Crystal	Symmetry	Case	experiment	Method	Remark	Calculated electronic band gap [eV]
BaSrBi2B2S8	Cm, monoclinic	-	-	GGA-PBEsol	-	1.51
HfTiSnC	P6_3mc, hexagonal	-	-	HSE	-	0.00
C2H6OS	P2_1/c, monoclinic	-	-	HSE	-	5.68
SrAgIn2	R3m, rhombohedral	-	-	HSE	-	0.00
Ag2NiSiSe4	P1	-	-	r²SCAN+rVV10	-	0.29
YAlSe3	Pnma	-	-	HSE	-	1.38
ScInAl2N4	P2/m, monoclinic	biaxially strained by +1% in the (001) plane	-	GGA-PBEsol	-	1.83
Sc3Zr3RuBi2	P-62m, hexagonal	-	-	r²SCAN	-	0.00
RbLiCN2	P2/c, monoclinic	-	-	HSE	-	4.57
NaTl2US4	P2/m, monoclinic	-	-	HSE	-	1.53
CaNi2Al	R-3m	-	-	HSE	-	0.00
Cr23C6	Fm-3m	-	band gap 0 eV (metallic, no gap)	r²SCANh	-	0.00
In5GaAl2O12	P1, triclinic	biaxially strained by +2% in the (100) plane	-	HSE	-	3.24
Rb5AuBi2	R-3m	-	-	HSE	-	0.85
Na2SrThF8	I-4m2, tetragonal	-	-	HSE	-	9.00
Ni2NbPO7	Cm, monoclinic	-	-	PBEsol+U	not the ground state	3.05